First-principles data

Calculations on LiAc3V2O9 [C2] with r2SCAN+U yield an energy above the convex hull of 0.0 meV per atom, a ρ_calc of 8.45 g cm⁻³ and a SOC-corrected formation energy of -3.226 eV atom⁻¹.